Ba3PbTe4 (barium lead telluride) [Pmmm] by r²SCAN shifted to the HSE06 gap + spin-orbit coupling -> calculated onset above band gap 0.19 eV, onset of direct absorption at 10 per μm 1.90 eV
Sc4PdZnAl2 [R-3m] by r²SCAN -> mean interband ε2 from 800 to 2500 nm 24
Mn3Ni7Ge2 [I4/mmm] by r²SCAN -> permittivity at 633 nm (ε1) -0.52, permittivity at 633 nm (ε2) 21
VN(100) [Fm-3m] on a Sb2Se3(101) [Pnma] substrate by r²SCAN+rVV10 -> shortest distance across 2.61 Å, interface dipole -1.07 eV
Ba3Mg3Zn2 [Cmcm] by r²SCAN -> energy above hull 110 meV/atom, cohesive energy 1.81 eV/atom, density 3.87 g/cm³
Bi2GeTe4(0001) [R-3m] on a SrUO4(01-12) [R-3m] substrate by r²SCAN+rVV10 -> work of separation 0.31 J/m², shortest distance across 3.09 Å, interface dipole -0.02 eV
ErCmS3 [Cmcm] by r²SCAN -> hole mass (along c) 0.36 m_e, hole mass (along b) 1.5 m_e, hole mass (along a) 1.6 m_e
Na3Cr2SbTe6 [C2/m] by HSE06 -> calculated least direct gap 0.62 eV, calculated band gap with spin-orbit coupling 0.57 eV